First-principles data

Calculations on Ir₂MoOs (space group Cmcm, no. 63) with r²SCAN yield a conventional cell volume (Z = 4) of 229.4 Å³.
Calculations on Mo₂S₈TaW (space group Pmm2, no. 25) with PBE+D3(BJ) yield a conventional cell volume (12 atoms) of 211.4 Å³ and a volume per atom of 17.62 Å³.
With SevenNet-0 (machine-learned potential), we obtain for Fe₂NpSi₂ (space group I4/mmm, no. 139) a conventional cell volume of 142.3 Å³, a number of atoms in the cell of 10 and a volume per atom of 14.23 Å³.
Calculations on Cl₆MgRa₂ (space group Fm3̄m, no. 225) with HSE06 yield a conventional cell volume (36 atoms) of 966.2 Å³.
With GAM, we obtain for CaCuLaSSe₂ (space group Cmcm, no. 63) a conventional cell volume of 610.5 Å³, a number of atoms in the cell of 24 and a volume per atom of 25.44 Å³.
With HSE12s, we obtain for IrPb (space group P6₃/mmc, no. 194) a conventional cell volume (Z = 2) of 82.09 Å³.
Calculations on BiI₈Nb (space group C2/m, no. 12) with PBE+D3(BJ) yield a conventional cell volume of 775.0 Å³ and a number of formula units Z of 2.
Calculations on F₆KRh (space group R3̄, no. 148) with PBEsol (remark: doubtful: two programs disagree under PBEsol) yield a conventional cell volume (hexagonal axes) of 461.5 Å³, a number of formula units Z of 3 and a volume per atom of 19.23 Å³.
With PBEsol, we obtain for La4C2Cl5 (space group Immm) a conventional cell volume of 528.2 Å³, a number of formula units Z of 2 and a volume per atom of 24.01 Å³.
Calculations on Be₂C (space group Fm3̄m, no. 225) with PBEsol yield a conventional cell volume (12 atoms) of 80.26 Å³.
Calculations on Be₂CF₂O₃ (space group Cmm2, no. 35) with r²SCAN yield a conventional cell volume (Z = 2) of 196.2 Å³.
Calculations on BeZnSi2Sb4 (space group I-4) with PET-OMat-S (machine-learned potential) yield a conventional cell volume of 425.9 Å³ and a number of formula units Z of 2.